DFT results

- Cu2O in Imma: r2SCAN with spin–orbit coupling (remark: The undoped crystal's own electrons and holes change the coefficient by 10 μV/K or more up to 10²⁰ per cm³ at 300 K, up to 10²¹ at 600 K and up to 10²¹ at 900 K, and the second set's often at heavier doping and lower temperature too. Those values, of which some even have their sign reversed, hang on the overlap, and on giving electrons and holes the same relaxation time. r2SCAN can close a real gap. HSE06 gives these bands a gap of 0.80 eV) intrinsic c-axis thermopower at 300 K 29 μV/K, intrinsic c-axis thermopower at 600 K 24 μV/K, intrinsic c-axis thermopower at 900 K 11 μV/K
- LuBi2O4I in P4/mmm: r2SCAN with spin–orbit coupling Seebeck coefficient along a at zero doping and T = 900 K -290 μV/K, intrinsic c-axis thermopower at 900 K -752 μV/K
- ZrSiSe in P4/nmm: r2SCAN with spin–orbit coupling (remark: The undoped crystal's own electrons and holes change the coefficient by 10 μV/K or more up to 10²⁰ per cm³ at 300 K, up to 10²⁰ at 600 K and up to 10²¹ at 900 K, and the second set's often at heavier doping and lower temperature too. Those values hang on the overlap, and on giving electrons and holes the same relaxation time. r2SCAN can close a real gap. HSE06 gives these bands no gap) Seebeck coefficient along a at zero doping and T = 600 K 19 μV/K, Seebeck coefficient along a at zero doping and T = 900 K 21 μV/K, intrinsic c-axis thermopower at 300 K -32 μV/K, intrinsic c-axis thermopower at 600 K -41 μV/K, intrinsic c-axis thermopower at 900 K -38 μV/K
- rhombohedral diantimony triselenide in R3̄m, No. 166: HSE06 with spin–orbit coupling Seebeck coefficient along a at zero doping and T = 300 K -136 μV/K, Seebeck coefficient along a at zero doping and T = 600 K -74 μV/K, intrinsic c-axis thermopower at 300 K 80 μV/K, intrinsic c-axis thermopower at 600 K 110 μV/K, intrinsic c-axis thermopower at 900 K 172 μV/K